Computed values

formula & space group & method & result \\
\hline
KCa2Ta3O10 & P21, no. 4 & r2SCAN meta-GGA & unit cell volume 826.2 Å³; number of atoms in the cell 64 \\
Rh7Zn & Fm-3m, no. 225 & r2SCAN+SOC & unit cell volume 437.5 Å³; number of atoms in the cell 32 \\
Hg2SSe & R3m & r2SCAN meta-GGA & unit cell volume (hexagonal axes) 334.8 Å³; number of atoms in the cell 12 \\
Zr4AgCu & P4/mmm, no. 123 & HSE06 hybrid DFT & unit cell volume (6 atoms) 122.7 Å³ \\
Al3PAs2 & Imm2, no. 44 & PET-OMat-S (machine-learned potential) & unit cell volume (Z = 2) 271.2 Å³ \\
Sc5Te8 & C2/m, no. 12 & r2SCAN meta-GGA & unit cell volume 801.1 Å³; number of atoms in the cell 26; volume per atom 30.81 Å³ \\
Sr2Mg2ZnGa3Si4 & Cm, no. 8 & r2SCAN meta-GGA & unit cell volume 490.7 Å³; number of formula units Z 2 \\
BaCaCuGe & R3m & PET-OMat-S (machine-learned potential) & unit cell volume (hexagonal axes) 390.1 Å³; number of formula units Z 3; volume per atom 32.51 Å³ \\
MgCoO2 & R-3m & PET-OMat-S (machine-learned potential) & unit cell volume (hexagonal axes, 12 atoms) 116.2 Å³ \\
Cd3HgSe2STe & Cm & Stillinger-Weber (force field) & unit cell volume (16 atoms) 454.7 Å³ \\
Rb4Au3H & Im-3m & r2SCAN+rVV10 & unit cell volume 504.6 Å³; number of atoms in the cell 16; volume per atom 31.54 Å³ \\
AlInN2 & P-4m2 & r2SCAN meta-GGA & unit cell volume 51.17 Å³; number of atoms in the cell 4; volume per atom 12.79 Å³ \\
TaWO4 & Pmn21, no. 31 & DFT (PBE) & unit cell volume 140.1 Å³; number of formula units Z 2; volume per atom 11.67 Å³ \\
InGaTiO5 & P21/c & r2SCAN+rVV10 & unit cell volume 352.0 Å³; number of atoms in the cell 32 \\
Zr2CN & R3m, no. 160 & PET-OMat-S (machine-learned potential) & unit cell volume (hexagonal axes) 190.7 Å³; number of atoms in the cell 12 \\
Cs4Hg2TeS3 & Pm, no. 6 & DFT (PBEsol) & unit cell volume 387.1 Å³; number of atoms in the cell 10 \\
NaNbS2 & P-6m2, no. 187 & DFT (PBEsol) & unit cell volume 70.29 Å³; number of formula units Z 1; volume per atom 17.57 Å³ \\
dolomite calcium magnesium carbonate & R-3, no. 148 & PBE+D3 & unit cell volume (hexagonal axes) 323.1 Å³; number of formula units Z 3; volume per atom 10.77 Å³ \\
Tl2Mn3Se4 & Ibam & r2SCAN meta-GGA & unit cell volume 950.8 Å³; number of formula units Z 4; volume per atom 26.41 Å³ \\
Sr2TmTaO6 & P21/c, no. 14 & r2SCAN meta-GGA & unit cell volume 276.0 Å³; number of formula units Z 2; volume per atom 13.80 Å³ \\
Ni2Sb & Pnma, no. 62 & r2SCAN meta-GGA & unit cell volume (Z = 4) 166.7 Å³ \\
TaRuN & P4/nmm, no. 129 & DFT (PBE) & unit cell volume (Z = 2) 72.86 Å³ \\
HfZrPd4Al2 & P-6m2, no. 187 & r2SCAN meta-GGA & unit cell volume (8 atoms) 135.6 Å³; volume per atom 16.95 Å³ \\
HfNbCN & P4/mmm & PET-MAD-S 1.6 (machine-learned potential) & unit cell volume 45.94 Å³; number of formula units Z 1; volume per atom 11.48 Å³ \\